We ran r2SCAN+rVV10 on Ca8As5I (I-4) and found that its calculated band gap is 1.86 eV.
We ran r2SCAN meta-GGA on NdNi2As2 (P4/nmm) (remark: 4f levels left out) and found that its calculated band gap is 0.00 eV.
When Ti2MoSn (P42/mmc) is calculated with HSE06 hybrid DFT, the calculated band gap is 0.00 eV.
When C19Cr2Fe3O19Sb2 (P-1) is calculated with HSE06 hybrid DFT, the calculated band gap is 2.78 eV.